AuAgMg2 (Fm-3m, #225) by r2SCAN → hull distance 0.0 meV atom⁻¹, E_coh per atom 2.86 eV atom⁻¹, density of states at the Fermi energy 0.26 per eV per atom, Sommerfeld constant without mass enhancement 2.44 mJ/(mol K²), mass density 8.31 g cm⁻³, formation energy with SOC -0.441 eV atom⁻¹